Task: estimate the MACE-MPA-0 (machine-learned potential) result for Cd2P2O7 (space group C2/m, monoclinic).
Answer: volume of the conventional unit cell 287.0 Å³ and number of atoms in the cell 22

Q: What does MACE-MPA-0 (machine-learned potential) give for Ni6PtCo2Fe3 (space group Pm, monoclinic)?
A: The cell volume V (Z = 1) is 140.0 Å³.

Q: What does PET-OMat-S (machine-learned potential) give for In2NSe (space group R-3m, rhombohedral)?
A: The cell volume (hexagonal axes, 12 atoms) is 224.5 Å³ and the volume per atom is 18.71 Å³.

Task: estimate the DFT-HSE06 result for Y3Co3In (space group Cmcm) (remark: doubtful: it relaxed to a cell whose proportions differ from the given one's by over 8%).
Answer: unit-cell volume 613.9 Å³, number of atoms in the cell 28 and volume per atom 21.92 Å³

Q: What does DFT-r2SCAN give for Al3AgAs2Se2 (space group P-4m2, tetragonal)?
A: The volume of the unit cell (Z = 1) is 190.4 Å³.

Task: estimate the PET-OMat-S (machine-learned potential) result for Cu4ZnZr (space group F-43m, cubic).
Answer: unit cell volume (Z = 4) 333.3 Å³

Q: What does r²SCAN+rVV10 give for Au4Ag2Pt3 (space group C2/m, monoclinic)?
A: The unit cell volume (18 atoms) is 293.0 Å³ and the volume per atom is 16.28 Å³.

Task: estimate the DFT-PBEsol result for W6Ti (space group R-3m, rhombohedral).
Answer: conventional cell volume (hexagonal axes) 327.3 Å³ and number of formula units Z 3

Q: What does DFT-PBEsol give for dhcp Al?
A: The cell volume V is 64.86 Å³ and the number of atoms in the cell is 4.

Task: estimate the DFT-r2SCAN result for IrCu (space group Pmmn).
Answer: unit cell volume (4 atoms) 52.74 Å³ and volume per atom 13.19 Å³

Task: estimate the r²SCAN+rVV10 result for BaRaBr4 (space group P21/m, monoclinic).
Answer: volume of the conventional unit cell (12 atoms) 417.0 Å³

Task: estimate the DFT-r2SCAN result for Pt3Pd2Ti (space group Cmmm, orthorhombic).
Answer: cell volume V 179.9 Å³, number of formula units Z 2 and volume per atom 14.99 Å³

Task: estimate the DFT-r2SCAN result for Zr6CSb (space group R-3, rhombohedral).
Answer: volume of the unit cell (hexagonal axes) 504.0 Å³ and number of formula units Z 3

Task: estimate the DFT-HSE06 result for Hg2Cd3SeTe4 (space group R3m, rhombohedral).
Answer: cell volume V (hexagonal axes, 30 atoms) 1022 Å³

Q: What does DFT-PBEsol give for AgLiPtSb (space group F-43m, cubic)?
A: The unit-cell volume is 267.6 Å³ and the number of formula units Z is 4.

Task: estimate the r²SCAN+U result for Cd3CuO4 (space group Pm, monoclinic).
Answer: conventional cell volume 116.0 Å³ and number of formula units Z 1

Task: estimate the PET-OMAD-S (machine-learned potential) result for BaSrPd4As4 (space group C2/m).
Answer: unit-cell volume (20 atoms) 401.7 Å³

Q: What does PBE+U give for MnLiCO4 (space group Pnma, orthorhombic)?
A: The unit-cell volume (Z = 4) is 333.8 Å³ and the volume per atom is 11.92 Å³.

Task: estimate the CHGNet 0.3.0+D3(BJ) (machine-learned potential) result for SnO2 (space group P3121).
Answer: volume of the unit cell 121.4 Å³ and number of formula units Z 3

Q: What does DFT-r2SCAN give for MnGaGe (space group P4/nmm)?
A: The cell volume is 97.08 Å³ and the number of atoms in the cell is 6.

Task: estimate the MACE-MPA-0 (machine-learned potential) result for SiO2 (space group Cc, monoclinic).
Answer: unit-cell volume 379.8 Å³, number of atoms in the cell 24 and volume per atom 15.83 Å³

Task: estimate the DFT-r2SCAN result for BaMg2In2 (space group P4/mmm).
Answer: unit cell volume (5 atoms) 151.4 Å³ and volume per atom 30.28 Å³

Task: estimate the DFT-r2SCAN result for PdAu3Ag (space group P3m1).
Answer: cell volume V 96.05 Å³, number of atoms in the cell 5 and volume per atom 19.21 Å³

Q: What does DFT-HSE06 give for AlIn3P2As2 (space group R3m, rhombohedral)?
A: The unit cell volume (hexagonal axes, 24 atoms) is 615.4 Å³.

Q: What does PET-OMat-S (machine-learned potential) give for PtRu3 (space group Pm-3m, cubic)?
A: The unit cell volume (4 atoms) is 56.66 Å³.

Q: What does OFR2 give for BaCa2NP (space group P4/mmm)?
A: The unit-cell volume (5 atoms) is 119.9 Å³.

Task: estimate the DFT-r2SCAN result for Bi2ZrHf3P2 (space group P3m1, trigonal).
Answer: volume of the unit cell 171.5 Å³ and number of formula units Z 1

Task: estimate the optB88-vdW result for Zn2CaO3 (space group Immm, orthorhombic).
Answer: volume of the conventional unit cell (12 atoms) 141.0 Å³

Q: What does EAM (force field) give for Ag2Pt3Pd3 (space group P2/m, monoclinic)?
A: The unit cell volume (8 atoms) is 120.9 Å³.

Task: estimate the r²SCAN+D4 result for CaMg2S3 (space group Immm).
Answer: unit cell volume (Z = 2) 231.0 Å³ and volume per atom 19.25 Å³

Task: estimate the PET-MAD-S 1.6+D3(BJ) (machine-learned potential) result for RbCuF6 (space group R-3).
Answer: conventional cell volume (hexagonal axes) 348.0 Å³, number of atoms in the cell 24 and volume per atom 14.50 Å³

Task: estimate the PET-MAD (a learned potential that was trained on r²SCAN), at its own relaxed structure and not DFT's result for hexagonal ReB2.
Answer: conventional cell volume 54.60 Å³ and number of formula units Z 2